r2SCAN with the coupling to phonons gives Ti8N7 (space group P-3m1) a r2SCAN Sommerfeld coefficient of 20.70 mJ/(mol K²).
LMBJ predicts that Cd3HgS4 (space group R3m) has a theoretical smallest valence-to-conduction band gap at the same k-point of 1.766 eV.